r2SCAN+U predicts that CoV$_{3}$O$_{8}$ (#1) has an effective mass m$_{n}$* for electrons 8° away from [110] of 7.7 mₑ, an effective mass m$_{n}$* for electrons 13° away from [1−1−1] of 16 mₑ and an effective mass m$_{n}$* for electrons 13° away from [1−11] of 31 mₑ.